Calculated properties

compound	space group	case	method	remark	result
Co4Rh4Si	I4/mmm	-	r²SCAN	-	largest atomic magnetic moment 2.19 μ_B; Js 1.12 T; abs(P(EF)) 59 %; ferromagnetic stabilization energy relative to the lowest competing magnetic order 69 meV per magnetic atom
Cu2AgZn4	C2/m, #12	-	r²SCAN	-	lattice constant a 7.245 Å; cell parameter along the b axis 4.278 Å; unit-cell edge length c 6.802 Å; crystal density 8.452 g/cm3; ⟨dNN⟩ 2.481 Å; average bond length from Cu to its 11 closest atoms 2.653 Å
GaAlN2	Cm	+0.75% biaxial strain in the (100) plane	r²SCAN	-	maximum first-shell bond length around aluminum 1.910 Å; strain perpendicular to the (100) plane -0.376 %
58.4ZnO–24.2In2O3–17.4SnO2 glass (mol%)	-	-	r²SCAN with HSE06's shift	a learned potential made the glass	refractive index n at λ = 633 nm 2.126
Fe5NiPt2	Pbam	-	r²SCAN	-	D(EF) with spin-orbit interaction 0.73 per eV per atom; atomisation energy per atom including spin-orbit effects 4.93 eV per atom
K5AuO2Te	P4/mmm, #123	T = 300 K	r²SCAN+rVV10	-	lattice component of thermal conductivity (κl) 1.8 W/(m·K); κL (isotopically pure) 1.9 W/(m·K); lattice thermal conductivity κL for 100 nm grains 1.4 W/(m·K); thermal diffusivity due to phonons 1.4 mm²/s; isochoric heat capacity Cv 1.33 MJ/(m³ K); heat-capacity-weighted anharmonic linewidth-to-frequency ratio in percent 3.0
Ta9VO25	I-4, #82	iron on the tantalum site, 8g site at (0.12, 0.68, 1.0)	r²SCAN with HSE06 band edges	further charges may be stable	(0/−) acceptor level above the valence band 1.22 eV; (0/−) acceptor level below the conduction band 2.83 eV; (−/2−) double acceptor level above the valence band 1.56 eV; (−/2−) double acceptor level below the conduction band 2.49 eV
C11H14ClNO3S	P-1	-	r²SCAN+rVV10	-	formation energy from the elements -0.27 eV per atom
Ba5SrO6	C2/m	self-trapped electron	r²SCAN	no self-trapped carrier was found	trapping energy E_trap 0.00 eV
SrAg5	P6/mmm, #191	ε_biax = +1.5% in the (11-20) plane	r²SCAN	-	minimum optical phonon frequency ω_min at the Γ point (imaginary modes negative) 45.61 cm^-1
Hf2ZrAl2	P4/mbm	-	r²SCAN	-	imaginary part of the interband dielectric function at 0.5 eV 59; imaginary part of the interband dielectric function at 0.75 eV 31; imaginary part of the interband dielectric function at 1 eV 21; imaginary part of the interband dielectric function at 1.25 eV 16; imaginary part of the interband dielectric function at 1.5 eV 13; imaginary part of the interband dielectric function at 2 eV 12
BaGa2H2	P-3m1	-	r²SCAN	-	shear elastic modulus 41.3 GPa; elastic modulus (E) 95.5 GPa; Poisson ratio (ν) 0.16; crystal density 5.29 g/cm3; B 44.6 GPa; universal anisotropy index A^U 0.87